| compound | symmetry | functional | remark | result |
|---|---|---|---|---|
| La2Pt3Au4 | Fmmm | r²SCAN | elastically unstable | C11 210 GPa; C12 100 GPa; C13 79.6 GPa; C22 241 GPa; C23 103 GPa; C33 205 GPa |
| Pd2PtAu | P4/mmm, #123 | r²SCAN | - | total magnetic moment per atom 0.24 μB per atom |